DFT (PBEsol) predicts that TbDy2Pd in Pnma (remark: 4f moments left out) has a magnetic moment of 0.00 μB/formula unit.
DFT (PBEsol) predicts that CdCuO2 in I-42d (remark: another spin order may be lower) has a magnetic moment of 0.90 μB/formula unit.
hybrid DFT (HSE06) predicts that NaBeSb in P63/mmc has a magnetic moment of 0.00 μB/formula unit.
r2SCAN+rVV10 gives CsNdHgTe3 in Cmcm (remark: 4f moments left out) a magnetic moment of 0.00 μB/formula unit.
DFT (r2SCAN) gives Hf2Mn3Si in P63/mmc a magnetic moment of 1.46 μB/formula unit.
DFT (r2SCAN) gives Cs9(CN)2I7 in P-3 a magnetic moment of 0.00 μB/formula unit.
DFT (r2SCAN) gives Ga2RuO5 in C2/c a magnetic moment of 0.00 μB/formula unit.
DFT (r2SCAN) predicts that LaFe2Al2B in P4/mmm has a magnetic moment of 0.00 μB/formula unit.
r2SCAN+rVV10 predicts that KGaSb4 in Pnma has a magnetic moment of 0.00 μB/formula unit.
hybrid DFT (HSE06) gives Cu3AlNi2O6 in C2/m (remark: another spin order may be lower) a magnetic moment of 2.00 μB/formula unit.
DFT (PBEsol) gives CrIr3 in Pm-3m a magnetic moment of 1.10 μB/formula unit.
DFT (r2SCAN) gives Li2(IO3)2(O2) in P1 (remark: the magnetic order is undecided) a magnetic moment of 1.00 μB/formula unit.
WC gives FeCoNi2 in F-43m a magnetic moment of 5.58 μB/formula unit.
DFT (r2SCAN) gives mercury selenide in R-3 a magnetic moment of 0.00 μB/formula unit.
DFT (r2SCAN) predicts that La4CuSb4 in P42/nmc has a magnetic moment of 0.00 μB/formula unit.
DFT (r2SCAN) gives Cd2B9N9 in P-1 a magnetic moment of 0.00 μB/formula unit.
r2SCAN+rVV10 predicts that Rb2PdH4 in I4/mmm has a magnetic moment of 0.00 μB/formula unit.
DFT (PBE) gives Y3Mn8B6 in Fmmm (remark: another spin order may be lower) a magnetic moment of 13.06 μB/formula unit.
DFT (r2SCAN) gives LaCrOSe in P4/nmm a magnetic moment of 0.00 μB/formula unit.
rev-vdW-DF2 gives Sn2OBrF in C2/m a magnetic moment of 0.00 μB/formula unit.
LAK gives cadmium ferrite (CdFe2O4) (remark: in its own antiferromagnetic order) a magnetic moment of 0.00 μB/formula unit.
DFT (PBEsol) gives BaRu2Sb2 in I4/mmm a magnetic moment of 0.00 μB/formula unit.
hybrid DFT (HSE06) gives Mg2CdWO6 in P-1 a magnetic moment of 0.00 μB/formula unit.
DFT (PBEsol) predicts that V2GaN MAX phase has a magnetic moment of 0.00 μB/formula unit.